## Cu3CoF8 (space group P1)
r2SCAN+U results
mean atomic volume: 13 Å^3/atom

## Heusler DyPd2Sn(110), 7.1 Å thick
SevenNet-l3i5 (machine-learned potential) results
surface energy σ: 0.8 J m-2

## Ta2CSe2 (space group R-3m)
rVV10 results
lowest optical phonon frequency at Γ (imaginary shown as negative): 96.18 1/cm

## SnHPO4 (space group P21/c), C on O's site, site 4e at 0.49 0.08 0.77
r2SCAN+rVV10 with HSE06 band edges results
remark: further charges may be stable
number of unpaired spins in charge state +2: 0.00
number of unpaired spins in charge state +1: 1
number of unpaired spins in charge state 0: 0.00
number of unpaired spins in charge state -1: 1
number of unpaired spins in charge state -2: 0.00

## Zr5CN4 (space group R-3m)
r2SCAN results
real part of the dielectric function at 633 nm: -9.2
imaginary part of the dielectric constant at a wavelength of 633 nm: 1.6

## FePd12Al3 (space group P4/mmm)
r2SCAN results
principal EFG component V_zz at the Fe site: 0.02 ×10²¹ V/m²

## L12 Ni3Pt (space group Pm-3m), dilute limit of Mg doping
r2SCAN results
remark: it replaces Ni; with a chemical potential of -0.05 eV for the replaced atom
enthalpy of dissolution of the solute from its elemental form: -0.76 eV

## CaCu2Si (space group R3m)
r2SCAN results
ρλ product along the least favorable axis: 33.0 ×10⁻¹⁶ Ω m²

## KCdSbCl6 (space group P312)
r2SCAN+rVV10 results
m* of holes parallel to the (001) plane: 9.3 m0
hole effective mass along c: 3.6 m0

## Rb5KH6 (space group C2/m)
r2SCAN+rVV10 shifted to the HSE06 gap results
E_onset (direct absorption, α = 1/μm): 3.97 eV
calculated onset energy in excess of the band gap E_g: 0.00 eV
E_onset (direct absorption, α = 10/μm): 4.15 eV
α_dir(589 nm): 0.00 per μm
limiting efficiency of a 0.5-micrometre-thick solar cell based on the direct absorption spectrum: 0.0 %

## Zn3Ti2O7 (space group Cmc21)
r2SCAN + spin-orbit coupling results
energy separation of the spin-split valence bands: 7 meV
conduction-electron spin splitting: 0.00 meV

## MgHgTe2 (space group R3m)
strained cells' levels (r2SCAN, without spin-orbit coupling) results
deformation potential Ξ of the conduction band: 4.2 eV

## NaTlSnBr6 (space group P-31c)
r2SCAN+rVV10 results
electron DOS effective mass: 3.5 m0
conduction band effective density of states N_c at 300 K: 1.6e+20 cm^-3
gap to the next-higher conduction band: 0.00 eV
hole mass: 1.2 m0
hole density-of-states effective mass: 2.3 m0
N_v at 300 K: 9e+19 cm^-3

## BaSrCdB2O6 (space group Cm)
PBEsol results
bulk modulus K: 92 GPa

## BaSn2S5 (space group Pccn), n-type carriers
r2SCAN + spin-orbit coupling results
maximum power factor divided by relaxation time at 300 K with a Seebeck coefficient magnitude of at least 100 μV/K: 2.5 ×10¹⁰ W/(m K² s)

## C14H10MnN6O4 (space group Cc)
r2SCAN+rVV10 shifted to the HSE06 gap results
n(589 nm) at 20° from the a axis: 1.65
index of refraction along b at a wavelength of 589 nm: 1.67
refractive index (589 nm, 39° from c): 1.79